| formula | space group | functional | result |
|---|---|---|---|
| Ga₃PSb₂ | C222₁, No. 20 | PBE | volume of the conventional unit cell (Z = 4) 636.5 Å³; volume per atom 26.52 Å³ |
| AgBO2 | Cc | r2SCAN | volume of the conventional unit cell 228.8 Å³; number of atoms in the cell 16 |
| cubic perovskite YRh₃B | - | LDA | volume of the conventional unit cell (Z = 1) 70.17 Å³ |
| K2MnF6 | Fm-3m | r2SCAN | volume of the conventional unit cell (Z = 4) 531.0 Å³ |
| CsRb2Au3P2 | R-3m | PBEsol | volume of the conventional unit cell (hexagonal axes) 688.9 Å³; number of formula units Z 3; volume per atom 28.71 Å³ |
| InN | F-43m | PET-OMAD-S+D3(BJ) (machine-learned potential) | volume of the conventional unit cell (Z = 4) 121.9 Å³ |
| LiGd₅ | Pmma, No. 51 | r2SCAN | volume of the conventional unit cell 378.7 Å³; number of formula units Z 2; volume per atom 31.56 Å³ |
| Ti6GaAl | P-6m2 | r2SCAN | volume of the conventional unit cell 131.2 Å³; number of atoms in the cell 8 |
| ScZrRuIr | F-43m | MS-B86bl | volume of the conventional unit cell (16 atoms) 272.2 Å³ |
| SnGeO₄ | P2₁/c, No. 14 | HSE06 | volume of the conventional unit cell (12 atoms) 127.0 Å³; volume per atom 10.58 Å³ |
| dimorphite (As₄S₃) | - | r2SCAN+D4 | volume of the conventional unit cell 741.4 Å³; number of atoms in the cell 28 |
| C54-TiSi₂ | - | PET-OMat-S (machine-learned potential) | volume of the conventional unit cell (24 atoms) 339.3 Å³; volume per atom 14.14 Å³ |
| Zr₂W₃Os | R3̄m, No. 166 | r2SCAN | volume of the conventional unit cell (hexagonal axes) 324.9 Å³; number of formula units Z 3 |
| PbFe2SnO6 | Fm-3m | PBEsol | volume of the conventional unit cell (Z = 4) 443.4 Å³ |
| CaGa₂Se₂Te₂ | Cccm, No. 66 | HISS | volume of the conventional unit cell 803.1 Å³; number of atoms in the cell 28; volume per atom 28.68 Å³ |
| YAu4 | I4/m | r2SCAN | volume of the conventional unit cell 191.4 Å³; number of formula units Z 2 |
| Sc₅SbTe₄ | I4/m, No. 87 | r2SCAN+rVV10 | volume of the conventional unit cell (Z = 2) 503.6 Å³ |
| La4Be61Si6 | P3 | r2SCAN | volume of the conventional unit cell 727.0 Å³; number of formula units Z 1; volume per atom 10.24 Å³ |
| Sn₃Si₄C₂Ge₅ | R3m, No. 160 | LDA | volume of the conventional unit cell (hexagonal axes) 863.7 Å³; number of formula units Z 3 |
| rhombohedral Sb | - | PET-OMat-S (machine-learned potential) | volume of the conventional unit cell (hexagonal axes) 192.2 Å³; number of atoms in the cell 6; volume per atom 32.04 Å³ |
| AlBP₂ | Cmm2, No. 35 | rev-vdW-DF2 | volume of the conventional unit cell 162.5 Å³; number of atoms in the cell 8 |
| half-Heusler TaRuSb | - | PBEsol | volume of the conventional unit cell 229.5 Å³; number of formula units Z 4 |
| Y₂Al₃Si₂ | C2/m, No. 12 | PBEsol | volume of the conventional unit cell (14 atoms) 261.2 Å³ |
| HfTaW₆S₁₂Se₄ | Imm2, No. 44 | r2SCAN+D3(BJ) | volume of the conventional unit cell 919.6 Å³; number of atoms in the cell 48; volume per atom 19.16 Å³ |
| Ag₂Si₂O₅ | Pbcn, No. 60 | r2SCAN | volume of the conventional unit cell (Z = 4) 505.4 Å³; volume per atom 14.04 Å³ |
| SiC | Imm2, No. 44 | WC | volume of the conventional unit cell (Z = 4) 91.73 Å³; volume per atom 11.47 Å³ |
| BaSrNbO₄ | I4mm, No. 107 | PBE | volume of the conventional unit cell 220.2 Å³; number of atoms in the cell 14; volume per atom 15.73 Å³ |
| SrSn₄ | I4/mmm, No. 139 | PBEsol | volume of the conventional unit cell 308.3 Å³; number of atoms in the cell 10; volume per atom 30.83 Å³ |
| Y₃C₂I | P3̄m1, No. 164 | PBE | volume of the conventional unit cell 126.0 Å³; number of atoms in the cell 6; volume per atom 21.00 Å³ |
| BiCuRuS₄ | P2₁, No. 4 | HSE06+D3 | volume of the conventional unit cell (Z = 2) 251.0 Å³; volume per atom 17.93 Å³ |
| V₃C | Cmcm, No. 63 | HSE12s | volume of the conventional unit cell (16 atoms) 167.0 Å³ |
| Ge₃Si₄ | R3m, No. 160 | PET-OMat-S (machine-learned potential) | volume of the conventional unit cell (hexagonal axes) 912.6 Å³; number of atoms in the cell 42 |